First-principles data

formula & symmetry & functional & cohesive energy from auxiliary-field quantum Monte Carlo [eV/atom] & correlation share of E$_{coh}$ [%] \\
\hline
AlYCO & P6$_3$mc & AFQMC on cohesion (with the RPA's size correction) & 6.43 & 30 \\
HgGaTeSeI & Cm & AFQMC on cohesion (with the RPA's size correction) & 2.42 & 53 \\
low-pressure magnesium boron nitride & - & AFQMC on cohesion (with the RPA's size correction) & 4.59 & 35 \\
RbNaCdO2 & C2/m & AFQMC on cohesion (with the RPA's size correction) & 3.00 & 52 \\